ScZrGa4 (Immm, orthorhombic) / DFT (r2SCAN) / Drude plasma frequency 4.31 eV / rms Fermi velocity ⟨v_F²⟩^(1/2) 6.43 ×10⁵ m/s / bulk resistivity × electron mean free path 17.7 ×10⁻¹⁶ Ω m² / minimum plasma frequency 3.22 eV / ωp,max 5.90 eV / ρ × λ (best axis) 9.76 ×10⁻¹⁶ Ω m²